DFT results

Q: What does r²SCAN give for Ca4Mg3In (space group R-3m, No. 166)?
A: The E_f is -0.22 eV/atom.

Task: estimate the HSE06 result for the (110) surface of Hf3Mn2Pd (space group P4/mmm) (6.7 Å film) (remark: doubtful: it includes the strain energy of another functional's geometry).
Answer: E_surf 1.26 J m⁻²

Task: estimate the HSE06 result for a neutral As self-interstitial in Sc5As3 (space group P63/mcm, No. 193) (supercell of 32 atoms, under arsenic-rich conditions) (remark: doubtful: it includes the strain energy of another functional's geometry).
Answer: ΔEf -1.51 eV

Q: What does HSE06 give for the complex formed by Zr-site Mg and Zr-site Mg in baddeleyite (zirconia) (remark: the host may rearrange around Mg_Zr–Mg_Zr(-1))?
A: The trap level Et − Ev (-/2-) is 1.65 eV and the trap depth Ec − Et (-/2-) is 3.56 eV.

Task: estimate the r2SCAN+rVV10 result for BaTiF6 (11-20) on top of LiBr (110).
Answer: interfacial work of separation 0.30 J m⁻², shortest film–substrate distance 1.90 Å and interface dipole Δ -0.67 eV

Q: What does r²SCAN give for Ra2Ag5AmS6 (space group C2/m, No. 12)?
A: The E_f is -1.13 eV/atom.

Task: estimate the r²SCAN result for the (0 0 1) facet of AgGaSi2As2P2 (space group P-4, No. 81) (remark: may be polar).
Answer: E_surf 0.81 J m⁻²

Task: estimate the r2SCAN+rVV10 result for Rb3TiSe3 (space group C2/m).
Answer: total magnetic moment per atom 0.00 μB/atom

Task: estimate the PET-MAD-S 1.6 (machine-learned potential) result for MgScIrPt (space group F-43m, No. 216).
Answer: lowest zone-center optical phonon frequency (negative if imaginary) 115.0 1/cm

Task: estimate the r2SCAN with HSE06 band edges result for Co on Zr's site in Ba7Zr(BO3)6 (space group R-3).
Answer: trap level Et − Ev (0/-) 1.43 eV, trap depth Ec − Et (0/-) 4.31 eV, trap level Et − Ev (-/2-) 2.51 eV, trap depth Ec − Et (-/2-) 3.23 eV, trap level Et − Ev (2-/3-) 5.04 eV and trap depth Ec − Et (2-/3-) 0.70 eV

Task: estimate the HSE06 result for the complex formed by Zn-site Al and Zn-site Al in IGZO (InGaZnO4) (space group P2/m, No. 10) (atomically ordered alloy).
Answer: E_bind for Al_Zn^+ + Al_Zn^+ → (Al_Zn–Al_Zn)^2+ (positive = bound) -0.44 eV

Task: estimate the r²SCAN result for Mn6Si5 (space group Ibam, No. 72).
Answer: nearest-neighbour Mn–Si distance 2.35 Å and distance between nearest silicon atoms 2.41 Å